Calculated properties

Calculations on LaMoN3 (No. 161) with r2SCAN+D4 yield a volume of the unit cell (hexagonal axes) of 389.7 Å³, a number of atoms in the cell of 30 and a volume per atom of 12.99 Å³.
Calculations on calcite-type CoCO3 with DFT (PBE) yield a cell volume (hexagonal axes, Z = 6) of 286.4 Å³.
With AM05, we obtain for CuAg2VTe4 (No. 111) a cell volume (Z = 1) of 238.7 Å³.
With PET-OMat-S (machine-learned potential), we obtain for Cu2CoGeTe4 (No. 121) (remark: not the ground state) a cell volume of 426.5 Å³ and a number of formula units Z of 2.
With WC, we obtain for GeBiSbS4 (I-4m2) a conventional cell volume of 328.3 Å³, a number of formula units Z of 2 and a volume per atom of 23.45 Å³.
With DFT (PBE), we obtain for KLiPdBr4 (Pmmm) a volume of the unit cell of 217.6 Å³ and a number of atoms in the cell of 7.
Calculations on IrInGa2 (P42/mnm) with DFT (r2SCAN) yield a conventional cell volume (Z = 4) of 300.2 Å³.
With DFT (PBE), we obtain for ScInGaAlO6 (No. 146) a unit cell volume (hexagonal axes, 30 atoms) of 324.0 Å³ and a volume per atom of 10.80 Å³.